{"formula": "Rb2MnI4", "sg": "No. 139", "case": "(001) biaxial strain, ε = -1.5%", "xc": "DFT-LDA", "total magnetic moment per atom [μB per atom]": 0.00}
{"formula": "Rb3HgCl5", "sg": "I4/mcm", "xc": "r2SCAN + SOC", "energy separation of the spin-split valence bands [meV]": 0.00, "valence-band spin-splitting strength α_v [eV Å]": 0.00, "energy separation of the spin-split conduction bands [meV]": 0.00, "conduction-band spin-splitting coefficient α [eV Å]": 0.00}